Computed values

r2SCAN run on Zr2AuGe2 (space group P4/mbm, #127) finished: cell volume V = 184.1 Å³, number of formula units Z = 2
vdW-DF2 run on Sc2AlN3 (space group Immm, #71) finished: cell volume V = 134.0 Å³, number of atoms in the cell = 12, volume per atom = 11.17 Å³
HSE06 run on Na2CdSiSe4 (space group I-42m, #121) finished: cell volume V (Z = 2) = 385.7 Å³, volume per atom = 24.10 Å³
r2SCAN run on TaPSe (space group Immm, #71) finished: cell volume V = 209.8 Å³, number of atoms in the cell = 12, volume per atom = 17.48 Å³
r2SCANh run on cubanite (CuFe2S3) finished: cell volume V (Z = 4) = 450.5 Å³
SevenNet-0 (machine-learned potential) run on TlAuBi2 (space group P4/mmm, #123) (remark: doubtful: it relaxed to a cell whose proportions differ from the given one's by over 8%) finished: cell volume V (4 atoms) = 114.9 Å³, volume per atom = 28.73 Å³
r2SCAN run on ScW3N6 (space group P63/mcm, #193) finished: cell volume V (20 atoms) = 238.6 Å³, volume per atom = 11.93 Å³
PBEsol run on TiAgIn (space group P63/mmc) finished: cell volume V = 108.7 Å³, number of atoms in the cell = 6
PET-OMat-S (machine-learned potential) run on Bi3Sb2Se (space group C2/m) finished: cell volume V (12 atoms) = 378.4 Å³
PBEsol run on NiCu4Al2 (space group R-3m, #166) finished: cell volume V (hexagonal axes, 21 atoms) = 254.5 Å³, volume per atom = 12.12 Å³
PBEsol run on Ag3InGa2O6 (space group C2/m, #12) finished: cell volume V (Z = 2) = 306.4 Å³
r2SCAN run on AgZn8Ga2 (space group C2/m) finished: cell volume V (22 atoms) = 354.0 Å³, volume per atom = 16.09 Å³
r2SCAN+rVV10 run on orthorhombic Ga2Se3 (space group Imm2) finished: cell volume V (10 atoms) = 246.3 Å³
r2SCAN run on ScPt2Ga4 (space group P63/mmc, #194) finished: cell volume V = 237.0 Å³, number of atoms in the cell = 14, volume per atom = 16.93 Å³
r2SCAN run on LaTiTaO6 (space group P312) finished: cell volume V = 121.7 Å³, number of formula units Z = 1
MACE-MPA-0 (machine-learned potential) run on KZnHgGaSe4 (space group I-4) finished: cell volume V = 476.7 Å³, number of atoms in the cell = 16
r2SCANh run on Mg2SnGeP4 (space group I-4, #82) finished: cell volume V = 374.1 Å³, number of atoms in the cell = 16
PBEsol run on CsTaBr6 (space group C2/m, #12) finished: cell volume V = 595.4 Å³, number of atoms in the cell = 16, volume per atom = 37.21 Å³
PBE run on B2 MgAg finished: cell volume V (2 atoms) = 37.05 Å³, volume per atom = 18.53 Å³
PBE run on Cu2O (space group Pn-3m, #224) finished: cell volume V (6 atoms) = 80.71 Å³
r2SCAN+D3(BJ) run on HfSnS2Se2 (space group P2/m) finished: cell volume V (Z = 1) = 147.0 Å³, volume per atom = 24.51 Å³
HSE06 run on Al4Si (space group I4/m) finished: cell volume V (Z = 2) = 157.5 Å³
r2SCAN run on Ag8OF6 (space group R-3, #148) finished: cell volume V (hexagonal axes, 45 atoms) = 672.3 Å³
PBEsol run on ScCu2GaO4 (space group P-3m1) finished: cell volume V (Z = 1) = 93.81 Å³